First-principles data

When Li2Be2O3 [C2/m] is calculated with DFT-PBEsol, the optical dielectric constant is 2.87, the lowest optical phonon frequency at Γ is 217 cm⁻¹, the highest phonon frequency at Γ with the non-analytical term correction is 1047 cm⁻¹ and the polar coupling factor 1/ε(∞) − 1/ε(0) is 0.247.

We ran DFT-r2SCAN on rhombohedral perovskite mercury titanate [R-3c] and found that its optical dielectric constant is 7.61, its lowest optical phonon frequency at Γ is -161 cm⁻¹ and its highest phonon frequency at Γ with the non-analytical term correction is 759 cm⁻¹.